First-principles data

At the r2SCAN + spin-orbit coupling level, Li(NH3)B3H8 (space group No. 9) shows a valence-band spin splitting of 0.00 meV and a conduction-band spin splitting Δc of 0.00 meV.
At the r2SCAN + spin-orbit coupling level, PbPdF4 (space group No. 140) shows a valence-band spin splitting of 0.00 meV, a valence-band spin-splitting strength αv of 0.00 eV Å, a conduction-band spin splitting Δc of 0.00 meV and a conduction-band spin-splitting coefficient α of 0.00 eV Å.
At the r2SCAN + spin-orbit coupling level, PbBeF4 (space group Pnma) shows a valence-band spin splitting of 0.00 meV, a valence-band spin-splitting strength αv of 0.00 eV Å, a conduction-band spin splitting Δc of 0.00 meV and a conduction-band spin-splitting coefficient α of 0.00 eV Å.
At the r2SCAN + spin-orbit coupling level, Rb3Tl3HgF8 (space group No. 166) shows a valence-band spin splitting of 0.00 meV, a valence-band spin-splitting strength αv of 0.00 eV Å, a conduction-band spin splitting Δc of 0.00 meV and a conduction-band spin-splitting coefficient α of 0.00 eV Å.
According to r2SCAN + spin-orbit coupling, CsBiCdTe3 (space group Cmcm) has a valence-band spin splitting of 0.00 meV, a valence-band spin-splitting strength αv of 0.00 eV Å, a conduction-band spin splitting Δc of 0.00 meV and a conduction-band spin-splitting coefficient α of 0.00 eV Å.
According to r2SCAN + spin-orbit coupling, K3Tl2InO6 (space group No. 12) has a valence-band spin splitting of 0.00 meV, a valence-band spin-splitting strength αv of 0.00 eV Å, a conduction-band spin splitting Δc of 0.00 meV and a conduction-band spin-splitting coefficient α of 0.00 eV Å.
According to r2SCAN + spin-orbit coupling, disulfur dibromide (space group No. 41) has a valence-band spin splitting of 27 meV, a conduction-band spin splitting Δc of 25 meV and a conduction-band spin-splitting coefficient α of 0.20 eV Å.
At the r2SCAN + spin-orbit coupling level, Ba2LaBiO6 (space group No. 87) shows a valence-band spin splitting of 0.00 meV, a valence-band spin-splitting strength αv of 0.00 eV Å, a conduction-band spin splitting Δc of 0.00 meV and a conduction-band spin-splitting coefficient α of 0.00 eV Å.
At the r2SCAN + spin-orbit coupling level, SrZnOS (space group Pca21) shows a valence-band spin splitting of 0.00 meV and a conduction-band spin splitting Δc of 0.00 meV.
At the r2SCAN + spin-orbit coupling level, Sn2SiS4 (space group P21/c) shows a valence-band spin splitting of 0.00 meV, a valence-band spin-splitting strength αv of 0.00 eV Å, a conduction-band spin splitting Δc of 0.00 meV and a conduction-band spin-splitting coefficient α of 0.00 eV Å.
According to r2SCAN + spin-orbit coupling, Rb2PtBr2F4 (space group No. 139) has a valence-band spin splitting of 0.00 meV, a valence-band spin-splitting strength αv of 0.00 eV Å, a conduction-band spin splitting Δc of 0.00 meV and a conduction-band spin-splitting coefficient α of 0.00 eV Å.
According to r2SCAN + spin-orbit coupling, Ba2O(SO4) (space group No. 12) has a valence-band spin splitting of 0.00 meV, a valence-band spin-splitting strength αv of 0.00 eV Å, a conduction-band spin splitting Δc of 0.00 meV and a conduction-band spin-splitting coefficient α of 0.00 eV Å.
At the r2SCAN + spin-orbit coupling level, YPdF7 (space group No. 14) shows a valence-band spin splitting of 0.00 meV, a valence-band spin-splitting strength αv of 0.00 eV Å, a conduction-band spin splitting Δc of 0.00 meV and a conduction-band spin-splitting coefficient α of 0.00 eV Å.
According to r2SCAN + spin-orbit coupling, K3NaAg2As2 (space group Pm) has a valence-band spin splitting of 0.00 meV, a conduction-band spin splitting Δc of 0.00 meV and a conduction-band spin-splitting coefficient α of 0.19 eV Å.
According to r2SCAN + spin-orbit coupling, Ba4Te2SeS (space group P2/m) has a valence-band spin splitting of 0.00 meV, a valence-band spin-splitting strength αv of 0.00 eV Å, a conduction-band spin splitting Δc of 0.00 meV and a conduction-band spin-splitting coefficient α of 0.00 eV Å.
At the r2SCAN + spin-orbit coupling level, LaCoH6 (space group No. 166) shows a valence-band spin splitting of 0.00 meV, a valence-band spin-splitting strength αv of 0.00 eV Å, a conduction-band spin splitting Δc of 0.00 meV and a conduction-band spin-splitting coefficient α of 0.00 eV Å.
According to r2SCAN + spin-orbit coupling, C19H15N3O (space group No. 2) has a valence-band spin splitting of 0.00 meV, a valence-band spin-splitting strength αv of 0.00 eV Å, a conduction-band spin splitting Δc of 0.00 meV and a conduction-band spin-splitting coefficient α of 0.00 eV Å.
At the r2SCAN + spin-orbit coupling level, Ra2UO2(PO4)2 (space group No. 12) shows a valence-band spin splitting of 0.00 meV, a valence-band spin-splitting strength αv of 0.00 eV Å, a conduction-band spin splitting Δc of 0.00 meV and a conduction-band spin-splitting coefficient α of 0.00 eV Å.
At the r2SCAN + spin-orbit coupling level, uranyl molybdate (space group No. 14) shows a valence-band spin splitting of 0.00 meV, a valence-band spin-splitting strength αv of 0.00 eV Å, a conduction-band spin splitting Δc of 0.00 meV and a conduction-band spin-splitting coefficient α of 0.00 eV Å.
At the r2SCAN + spin-orbit coupling level, BaAg2GeSeS3 (space group No. 1) shows a valence-band spin splitting of 0.00 meV, a valence-band spin-splitting strength αv of 0.05 eV Å, a conduction-band spin splitting Δc of 0.00 meV and a conduction-band spin-splitting coefficient α of 0.07 eV Å.
At the r2SCAN + spin-orbit coupling level, potassium heptafluorotantalate (space group No. 62) shows a valence-band spin splitting of 0.00 meV, a valence-band spin-splitting strength αv of 0.00 eV Å, a conduction-band spin splitting Δc of 0.00 meV and a conduction-band spin-splitting coefficient α of 0.00 eV Å.
At the r2SCAN + spin-orbit coupling level, Ac2NTeF (space group No. 119) shows a valence-band spin splitting of 15 meV, a valence-band spin-splitting strength αv of 0.22 eV Å and a conduction-band spin splitting Δc of 0.00 meV.
At the r2SCAN + spin-orbit coupling level, CsLaSnBr6 (space group No. 149) shows a valence-band spin splitting of 40 meV and a conduction-band spin splitting Δc of 46 meV.
According to r2SCAN + spin-orbit coupling, CsC2N5 (space group No. 15) has a valence-band spin splitting of 0.00 meV, a valence-band spin-splitting strength αv of 0.00 eV Å, a conduction-band spin splitting Δc of 0.00 meV and a conduction-band spin-splitting coefficient α of 0.00 eV Å.
According to r2SCAN + spin-orbit coupling, KBiO3 (space group Pn-3) has a valence-band spin splitting of 0.00 meV, a valence-band spin-splitting strength αv of 0.00 eV Å, a conduction-band spin splitting Δc of 0.00 meV and a conduction-band spin-splitting coefficient α of 0.00 eV Å.
At the r2SCAN + spin-orbit coupling level, CsTaS3 (space group P63mc) shows a valence-band spin splitting of 0.00 meV, a conduction-band spin splitting Δc of 13 meV and a conduction-band spin-splitting coefficient α of 0.16 eV Å.
According to r2SCAN + spin-orbit coupling, beta-cristobalite silica (space group No. 227) has a valence-band spin splitting of 0.00 meV, a valence-band spin-splitting strength αv of 0.00 eV Å, a conduction-band spin splitting Δc of 0.00 meV and a conduction-band spin-splitting coefficient α of 0.00 eV Å.
At the r2SCAN + spin-orbit coupling level, lithium oxybromide antiperovskite shows a valence-band spin splitting of 0.00 meV, a valence-band spin-splitting strength αv of 0.00 eV Å, a conduction-band spin splitting Δc of 0.00 meV and a conduction-band spin-splitting coefficient α of 0.00 eV Å.
According to r2SCAN + spin-orbit coupling, C6H4Br2ClN (space group No. 14) has a valence-band spin splitting of 0.00 meV, a valence-band spin-splitting strength αv of 0.00 eV Å, a conduction-band spin splitting Δc of 0.00 meV and a conduction-band spin-splitting coefficient α of 0.00 eV Å.
According to r2SCAN + spin-orbit coupling, Cs2TlIrI6 (space group No. 225) has a valence-band spin splitting of 0.00 meV, a valence-band spin-splitting strength αv of 0.00 eV Å, a conduction-band spin splitting Δc of 0.00 meV and a conduction-band spin-splitting coefficient α of 0.00 eV Å.
At the r2SCAN + spin-orbit coupling level, C7H19Cl2N3OPtS (space group Cc) shows a valence-band spin splitting of 7 meV, a conduction-band spin splitting Δc of 9 meV and a conduction-band spin-splitting coefficient α of 0.19 eV Å.
At the r2SCAN + spin-orbit coupling level, Na2BeTe2 (space group No. 72) shows a valence-band spin splitting of 0.00 meV, a valence-band spin-splitting strength αv of 0.00 eV Å, a conduction-band spin splitting Δc of 0.00 meV and a conduction-band spin-splitting coefficient α of 0.00 eV Å.